{"compound": "Ir6Sn5B2", "space_group": "P-62m", "method": "r2SCAN", "vibrational entropy at 50 K [J/(mol K)]": 49, "vibrational entropy at 100 K [J/(mol K)]": 159, "vibrational entropy at 200 K [J/(mol K)]": 325, "vibrational entropy at 298 K [J/(mol K)]": 438, "vibrational entropy at 600 K [J/(mol K)]": 653, "vibrational entropy at 1000 K [J/(mol K)]": 815}